Calculated properties

* GdBi$_{2}$O$_{4}$At [P4/mmm]: r²SCAN quadrupole coupling size (Bi) 196 MHz, highest NQR line (Bi) 32.7 MHz, field gradient Vzz (O) 6.91 ×10²¹ V/m², field gradient's asymmetry (O) 0.77, quadrupole coupling size (O) 4.28 MHz, highest NQR line (O) 1.17 MHz
* KNi2O4 [P-1]: r2SCAN+U hole mass (at 4° from a) 2.2 m_e, hole mass (at 9° from b) 11 m_e
* Cu$_{2}$ZnSnSe$_{3}$S [P1], $\mathrm{Mn_{Sn}}$ defect: r2SCAN with HSE06 band edges (remark: further charges may be stable) unpaired electrons (charge 0) 3, unpaired electrons (charge -1) 4, unpaired electrons (charge -2) 5
* Ca4Nb2S9 [P63/m]: LDA computed band gap 1.51 eV
* Ba$_{3}$MgAg$_{2}$ intermetallic [P4/mmm], (110) facet, 11.4 Å film: r2SCAN+SOC density of states within about 0.2 eV of the Fermi level 1.098 states/eV per atom
* MgAgAs-type PrNiBi, (100) facet, no spin: r2SCAN+rVV10 work function 3.41 eV
* MgTaRuIr intermetallic [F$\bar{4}$3m]: PBEsol+DMFT computed band gap 0.00 eV
* rock-salt lanthanum mononitride: GW (G0W0@r2SCAN) computed band gap 0.29 eV
* MgBeSi$_{2}$P$_{4}$ [I$\bar{4}$], $\mathrm{Ir_{Si}}$ defect: the study of a defect (r2SCAN, along one configuration coordinate) width of the defect's emission band at half its height, at 300 K 0.25 eV, defect's Huang-Rhys factor 5.0
* barium cadmium technetium oxide (Ba$_{3}$CdTc$_{2}$O$_{9}$) [P$\bar{3}$m1]: r2SCAN shifted to the HSE06 gap refractive index at long wavelengths 2.99, electronic permittivity 8.95, birefringence at long wavelengths 1.325, birefringence at 589 nm 0.582, onset of direct absorption at 1 per μm 1.49 eV, computed onset above band gap 0.03 eV
* beta-GaS [P63/mmc], Br on S's site: r2SCAN+rVV10 with HSE06 band edges transition level above valence band (+1/0) 1.65 eV, transition level below conduction band (+1/0) 0.75 eV, transition level above valence band (0/-1) 1.86 eV, transition level below conduction band (0/-1) 0.54 eV
* Cd3Se2Te [P3m1]: r²SCAN volume 30.9 Å³ per atom
* barium strontium lead telluride (Ba$_{7}$SrPb$_{2}$Te$_{10}$) [Amm2]: PET-MAD-S 1.6 (machine-learned potential) highest zone-centre vibration of the computed cell 132.4 cm⁻¹
* lithium praseodymium oxide (LiPrO$_{2}$) [P2$_{1}$/c], $\mathrm{Mg_{Pr}}$ defect: r2SCAN with HSE06 band edges unpaired electrons outside 4f shells (charge +1) 0.00, unpaired electrons outside 4f shells (charge 0) 1, unpaired electrons outside 4f shells (charge -1) 0.00
* nickelskutterudite (NiAs$_{3}$) [Im$\bar{3}$]: PBEsol+DMFT at 600 K with a fixed double counting, paramagnetic paramagnet's gap by DMFT 0.0 eV, mass enhancement by DMFT 1.14, electronic heat capacity coefficient γ by DMFT, per formula unit 6.8 mJ/(mol K²), largest instantaneous local moment along one axis by DMFT 1.03 μB, paramagnet's largest lasting local moment along one axis by DMFT 0.10 μB
* MgCu2-type SrAl2 [Fd-3m]: r²SCAN permittivity at 633 nm (ε1) -7.8, permittivity at 633 nm (ε2) 16
* cesium cobalt iron fluoride (Cs$_{2}$Co$_{3}$FeF$_{12}$) [R$\bar{3}$m]: HSE06 sizes of the largest moments within atomic spheres (Fe) 4.11 μB, sizes of the largest moments within atomic spheres (Co) 2.87 μB, sizes of the largest moments within atomic spheres (F) 0.10 μB
* OsAl2 [I4/mmm]: r2SCAN + spin-orbit coupling (remark: The undoped crystal's own electrons and holes change the coefficient by 10 μV/K or more up to 10¹⁸ per cm³ at 600 K and up to 10¹⁹ at 900 K, and the second set's often at heavier doping and lower temperature too. Those values hang on the gap, and on giving electrons and holes the same relaxation time. HSE06 gives these bands a gap of 1.05 eV) undoped carriers of each sign (300 K) 1.2e+15 per cm³, undoped carriers of each sign (600 K) 5.8e+17 per cm³, undoped carriers of each sign (900 K) 6.5e+18 per cm³
* lanthanum zirconium nitride (La$_{5}$Zr$_{3}$N$_{8}$) [R$\bar{3}$m]: r²SCAN field gradient Vzz (Zr) 5.08 ×10²¹ V/m², field gradient's asymmetry (Zr) 0.42, quadrupole coupling size (Zr) 21.6 MHz, highest NQR line (Zr) 6.28 MHz
* Sr2LaTaN4 [Pmn21]: r2SCAN + spin-orbit coupling valence spin splitting 6 meV, valence spin splitting coefficient α 0.17 eV Å, conduction spin splitting 0.00 meV, conduction spin splitting coefficient α 0.07 eV Å
* P-62m CaP(10-10) on R-3m TlSbTe2(0001): r2SCAN+rVV10 work of separation 0.74 J/m², shortest distance across 2.91 Å, interface dipole -0.45 eV
* nickel palladium germanide (NiPdGe$_{2}$) [Pmc2$_{1}$]: r²SCAN elastic constant (C11) 172 GPa, elastic constant (C12) 117 GPa, elastic constant (C13) 131 GPa, elastic constant (C22) 197 GPa, elastic constant (C23) 104 GPa, elastic constant (C33) 218 GPa
* α-trizinc diphosphide [P4$_{2}$/nmc]: r²SCAN bulk modulus 74 GPa
* Ba(NO$_{3}$)Cl [Pnma], $\mathrm{K_{Ba}}$ defect: r2SCAN with HSE06 band edges (remark: further charges may be stable) emission width at 300 K (electron capture at charge 0) 0.72 eV
* Na$_{4}$AuI$_{2}$Cl [P2/m]: r²SCAN lowest optical phonon at the zone centre (negative if imaginary) 31.91 cm⁻¹, mean electronic relative permittivity 3.553, long-wavelength refractive index (mean over directions) 1.885
* ordered In$_{0.5}$Al$_{0.5}$Sb [R3m], conduction electrons: HSE06 + spin-orbit coupling highest power factor over relaxation time (with a coefficient of at least 100 microvolt per K, 300 K) 9.2 ×10¹⁰ W/(m K² s), highest power factor over relaxation time (with a coefficient of at least 100 microvolt per K, 600 K) 34 ×10¹⁰ W/(m K² s), highest power factor over relaxation time (with a coefficient of at least 100 microvolt per K, 900 K) 86 ×10¹⁰ W/(m K² s)
* BeZn$_{3}$SeTe$_{3}$ [Pmm2]: optB88-vdW volume 26.0 Å³ per atom
* titanium tantalum niobium carbide (Ti$_{3}$Ta$_{2}$NbC$_{6}$) [C2/m]: r²SCAN mean interband ε2 from 800 to 2500 nm 9.0
* wurtzite manganous oxide [P6$_{3}$mc], (0001) facet: r2SCAN+U (remark: may be polar) surface energy 1.44 J/m²
* diamond cubic elemental silicon [Fd$\bar{3}$m], $\mathrm{O_{i}}$–$\mathrm{Te_{Si}}$ complex: HSE06 net spin moment (charge +2) 0 μB, net spin moment (charge +1) 1 μB, net spin moment (charge 0) 0 μB
* Y$_{6}$Bi$_{2}$AsTe$_{3}$ [C2/m]: r2SCAN+rVV10 volume 29.0 Å³ per atom
* Ba3Hf2VO9 [C2/m]: r2SCAN+U energy above hull 33 meV/atom, density 7.74 g/cm³, formation energy with spin-orbit coupling -3.446 eV/atom